Computed values

orthorhombic Fe2RbF6 [No. 62]; r2SCAN+U; 4p orbital population per Rb atom (occupied states): 6.0; barycentre of the filled part of the Rb 4p band referenced to the valence band edge Ev: -10.27 eV; 3d orbital population per Fe atom (occupied states): 5.8; barycentre of the filled part of the Fe 3d band referenced to the valence band edge Ev: -5.47 eV; 2p orbital population per F atom (occupied states): 5.7; barycentre of the filled part of the F 2p band referenced to the valence band edge Ev: -5.18 eV
rhombohedral Ni3S2(01-12) grown on 1T'-MoTe2(001); r2SCAN+rVV10; separation work: 0.86 J/m²; shortest nearest-neighbour distance across the interface: 2.45 Å; ΔΦ (film relative to the substrate): 0.16 eV